First-principles data

According to linear response in r2SCAN, LiCa2Al3 (space group R-3m) has an electron-phonon coupling λ of 0.47.